{"compound": "Gd2Ge2O7", "space_group": "P1", "method": "DFT-r2SCAN", "θ_CW [K]": -3.8}
{"compound": "Ba3Pd2", "space_group": "P-3m1", "method": "DFT-r2SCAN", "D_calc [g cm⁻³]": 5.01, "ΔE vs. competing phases [meV per atom]": 39, "cohesive energy of the solid [eV atom⁻¹]": 3.33, "total density of states (TDOS) at E_F [per eV per atom]": 0.36}
{"compound": "trigonal ZnMnS2", "space_group": "P3m1, #156", "method": "DFT-r2SCAN", "V_zz(Zn) [×10²¹ V/m²]": 0.138, "EFG asymmetry parameter η at the Zn site": 0.53, "Zn quadrupolar coupling magnitude [MHz]": 0.407, "max. NQR freq. (Zn) [MHz]": 0.116, "V_zz(Mn) [×10²¹ V/m²]": -0.52, "EFG asymmetry parameter η at the Mn site": 0.66}
{"compound": "monoclinic InScGe2O7", "space_group": "C2/m, #12", "method": "DFT-r2SCAN", "median optical transition energy [eV]": 9.583}
{"compound": "MgPd5Al2", "space_group": "I4/mmm", "method": "PET-OMat-S (machine-learned potential)", "stiffness matrix element C44 [GPa]": 72.13, "ν_VRH": 0.323, "longitudinal wave velocity of the polycrystalline aggregate [km/s]": 4.887, "transverse acoustic velocity v_T in polycrystalline form [km/s]": 2.501, "Debye temperature Θ_D from the average sound velocity [K]": 337.6}
{"compound": "tetragonal BeO", "space_group": "P42/mnm, #136", "method": "DFT-r2SCAN", "O quadrupolar coupling magnitude [MHz]": 0.619, "max. NQR freq. (O) [MHz]": 0.170}
{"compound": "tetragonal La2ScZn", "space_group": "P4mm, #99", "method": "PET-OMat-S (machine-learned potential)", "stiffness matrix element C44 [GPa]": 29.18, "ν_VRH": 0.220, "longitudinal wave velocity of the polycrystalline aggregate [km/s]": 3.134, "transverse acoustic velocity v_T in polycrystalline form [km/s]": 1.878, "Debye temperature Θ_D from the average sound velocity [K]": 204.5}
{"compound": "monoclinic CaAuBr4", "space_group": "P21/c, #14", "method": "DFT-HSE06", "maximum absolute local magnetic moment on Au (atomic-sphere integration) [Bohr magnetons]": 0.40, "maximum absolute local magnetic moment on Br (atomic-sphere integration) [Bohr magnetons]": 0.13}
{"compound": "NiPtO2", "space_group": "R-3m", "method": "DFT-r2SCAN", "modulus of rigidity (G) [GPa]": 84, "E-modulus [GPa]": 223}
{"compound": "trigonal Ti2OF5", "space_group": "P3221, #154", "method": "r2SCAN+U", "remark": "has imaginary modes; without LO-TO splitting", "highest phonon wavenumber at q = 0 (without LO–TO splitting) [cm^-1]": 646}
{"compound": "triclinic C12H5CrF10O2P", "space_group": "P-1, #2", "method": "r2SCAN+rVV10", "number of 3d electrons per chromium atom in filled states": 5.3, "occupied Cr 3d band center relative to the valence band maximum [eV]": -1.18, "number of 1s electrons per hydrogen atom in filled states": 0.7, "occupied H 1s band center relative to the valence band maximum [eV]": -6.85, "number of 2p electrons per carbon atom in filled states": 2.3, "occupied C 2p band center relative to the valence band maximum [eV]": -6.42}
{"compound": "orthorhombic Sc3CoNi2", "space_group": "Cmmm, #65", "method": "DFT-r2SCAN", "V/N [Å³/atom]": 15.6}
{"compound": "tetragonal Pt2Ni2AgRu3", "space_group": "I4mm, #107", "method": "AM05", "remark": "doubtful: it includes the strain energy of another functional's geometry", "heat of formation [eV atom⁻¹]": 0.24}
{"compound": "tetragonal Sc3HfZn2", "space_group": "P4/mmm, #123", "method": "DFT-r2SCAN", "Bader volume averaged over Sc sites [Å³]": 12.9, "Bader volume averaged over Hf sites [Å³]": 32.5, "Bader volume averaged over Zn sites [Å³]": 24.7}
{"compound": "GdRhIn2", "space_group": "Cmcm", "method": "DFT-r2SCAN", "V_zz(In) [×10²¹ V/m²]": 8.20, "EFG asymmetry parameter η at the In site": 0.17, "In quadrupolar coupling magnitude [MHz]": 153, "max. NQR freq. (In) [MHz]": 25.5}
{"compound": "rhombohedral PtAgF6", "space_group": "R-3, #148", "system": "initialized in the R-3 phase", "method": "DFT-PBEsol", "heat of formation [eV atom⁻¹]": -1.27}
{"compound": "orthorhombic Y5Ni6Pd6", "space_group": "Imm2, #44", "method": "DFT-r2SCAN", "D_calc [g cm⁻³]": 8.03, "cohesive energy of the solid [eV atom⁻¹]": 4.84, "total density of states (TDOS) at E_F [per eV per atom]": 0.78}
{"compound": "cubic LiNbOsSi", "space_group": "F-43m, #216", "method": "SCAN", "effective mass of electrons [m_e]": 0.30}
{"compound": "triclinic Mo2ReAsTe3", "space_group": "P-1, #2", "method": "DFT-r2SCAN", "V/N [Å³/atom]": 25.3}
{"compound": "monoclinic K3La2CeS6", "space_group": "C2/m, #12", "method": "r2SCAN+rVV10", "heat of formation [eV atom⁻¹]": -2.18}
{"compound": "Mn7Co5Po2", "space_group": "Amm2", "method": "r2SCAN with spin-orbit coupling in second variation", "orbital moment m_L of the most magnetic atom calculated with r²SCAN [Bohr magnetons]": 0.047}
{"compound": "cubic PaFe3B", "space_group": "Pm-3m, #221", "method": "DFT-r2SCAN", "Pa 6d partial density of states at the Fermi level per eV per Pa atom": 0.065, "Pa 5f partial density of states at the Fermi level per eV per Pa atom": 0.12, "Fe 3d partial density of states at the Fermi level per eV per Fe atom": 0.35, "B 2p partial density of states at the Fermi level per eV per B atom": 0.044}
{"compound": "cubic Fr2LiYBr6", "space_group": "Fm-3m, #225", "method": "r2SCAN+rVV10", "Bader volume averaged over Fr sites [Å³]": 42.1, "Bader volume averaged over Li sites [Å³]": 4.0, "Bader volume averaged over Y sites [Å³]": 14.5, "Bader volume averaged over Br sites [Å³]": 38.7}
{"compound": "HfTaCo2", "space_group": "Cmcm", "method": "r2SCAN+SOC", "local orbital moment on Hf for spin quantisation along the a axis [Bohr magnetons]": -0.006, "local orbital moment on Co for spin quantisation along the a axis [Bohr magnetons]": 0.078, "Co orbital magnetic moment (spin quantization axis along c) [Bohr magnetons]": 0.080}
{"compound": "trigonal BaMgMo2O8", "space_group": "P-3m1, #164", "method": "DFT-r2SCAN", "energy above the hull (EAH) [meV per atom]": 19, "cohesive energy of the solid [eV atom⁻¹]": 5.75, "D_calc [g cm⁻³]": 3.96}
{"compound": "hexagonal BaPdSb", "space_group": "P-6m2, #187", "method": "r2SCAN+rVV10", "number of 5p electrons per barium atom in filled states": 6.0, "centroid of the occupied Ba 5p PDOS (E_F = 0) [eV]": -13.25, "number of 4d electrons per palladium atom in filled states": 9.5, "centroid of the occupied Pd 4d PDOS (E_F = 0) [eV]": -2.56, "number of 5s electrons per antimony atom in filled states": 1.7, "centroid of the occupied Sb 5s PDOS (E_F = 0) [eV]": -9.01}
{"compound": "tetragonal Ti2Si2AsSe", "space_group": "P4mm, #99", "method": "DFT-r2SCAN", "V_zz(Se) [×10²¹ V/m²]": 1.98, "EFG asymmetry parameter η at the Se site": 0.00}
{"compound": "cubic Mg3SnN", "space_group": "Pm-3m, #221", "method": "DFT-r2SCAN", "electronic density of states at the Fermi level N(E_F) [per eV per atom]": 0.58}
{"compound": "monoclinic Nd3GdAl4O12", "space_group": "Pm, #6", "method": "DFT-r2SCAN", "heat of formation [eV atom⁻¹]": -3.57}
{"compound": "tetragonal BaIrSnGe", "space_group": "P4/nmm, #129", "method": "DFT-r2SCAN", "Ba 5d partial density of states at the Fermi level per eV per Ba atom": 0.31, "Ir 5d partial density of states at the Fermi level per eV per Ir atom": 0.17, "Sn 5s partial density of states at the Fermi level per eV per Sn atom": 0.055, "Sn 5p partial density of states at the Fermi level per eV per Sn atom": 0.68, "Ge 4s partial density of states at the Fermi level per eV per Ge atom": 0.007, "Ge 4p partial density of states at the Fermi level per eV per Ge atom": 0.19}
{"compound": "monoclinic ZnCoP2O7", "space_group": "P21/c, #14", "system": "temperature: 600 K", "method": "r2SCAN+U", "median mean free path Λ of thermal energy carriers [nm]": 11, "median velocity of the phonons responsible for heat conduction [km/s]": 3.2, "median lifetime of the phonons responsible for heat conduction [ps]": 3.0}
{"compound": "triclinic TlMnF6", "space_group": "P-1, #2", "method": "spin-polarised G₀W₀@HSE06", "E(lowest unoccupied d) − E_CBM (G₀W₀/HSE06) [eV]": 0.00}